Within AM05, Al2B3GaN6 (P31m) (remark: doubtful: it includes the strain energy of another functional's geometry) is found to have a ΔH_f of -0.78 eV/atom.

Within r2SCAN, MgS4Tb2 (I-42d) is found to have a ΔH_f of -2.12 eV/atom.

Ag3Cu (I4/mmm) was studied in HSE06, where its ΔH_f equals 0.06 eV/atom.

CrCsCuSe2Te (P2_1/m) was studied in r2SCAN+rVV10, where its ΔH_f equals -0.79 eV/atom.

Measurements on MoO2 (P21/c) find a formation enthalpy of -588.9 kJ/mol (298 K). monoclinic MoO2 (P21/c) was studied in r2SCANh, where its ΔH_f equals -2.08 eV/atom.

Within PBEsol, BrO2PPb (I4mm) is found to have a ΔH_f of -0.99 eV/atom.

MgN3SbZn (Cm) (superlattice with a 1 + 1 repeat) was studied in PET-OMat-S (machine-learned potential), where its ΔH_f equals -0.16 eV/atom.

Within MS2, OSe2Sr3 (P-3m1) (remark: doubtful: it includes the strain energy of another functional's geometry) is found to have a ΔH_f of -2.28 eV/atom.

Within r2SCAN, MgO2Sr (P3_121) is found to have a ΔH_f of -2.85 eV/atom.

B3O15P3Pb2Sr (C2) was studied in revTPSS (remark: doubtful: it includes the strain energy of another functional's geometry), where its ΔH_f equals -2.29 eV/atom.

In6NiY (P4/mmm) was studied in r2SCAN, where its ΔH_f equals -0.21 eV/atom.

Within TPSS, CNTi8 (Fm-3m) (remark: doubtful: it includes the strain energy of another functional's geometry) is found to have a ΔH_f of -0.54 eV/atom.

Within r2SCAN, La2Pd3Si (Fmmm) is found to have a ΔH_f of -0.88 eV/atom.

Pd5TaZn4 (P4/mmm) was studied in r2SCAN, where its ΔH_f equals -0.53 eV/atom.

Within SevenNet-0 (machine-learned potential), Cs3NaNb4O12 (Im-3m) is found to have a ΔH_f of -2.27 eV/atom.

Within r2SCAN+D3(BJ), an ultrathin sheet of ordered GaSe0.25S0.75 (C2/m) (1 ML) is found to have a ΔH_f of -0.74 eV/atom.